DFT results

LiScO₂ (lithium scandate) [R3̄m] by rigid-ion Morse (force field) => volume of the unit cell (hexagonal axes, Z = 3) 154.4 Å³